Calculated properties

| crystal | space group | theory | result |
|---|---|---|---|
| BeCo₂Si | P4/mmm | r2SCAN+rVV10 | volume per atom 9.3 Å³ per atom |
| PdZn₃Al₁₂ | P4/mmm | r2SCAN meta-GGA | smallest aluminum–aluminum separation d_min 2.76 Å; NN Pd–Al separation 2.76 Å; NN Zn–Al separation 2.79 Å |